* orthorhombic NaCuTe (Pnma): DFT (r2SCAN) net magnetization 0.00 μB/atom
* monoclinic RbSnS4 (P21/c): r2SCAN+rVV10 net magnetization 0.00 μB/atom